First-principles data

Crystal, Space group, Theory, Unit cell volume (12 atoms) [Å³]
rhodium arsenide (RhAs2), P21/c, GGA-PBEsol, 206.1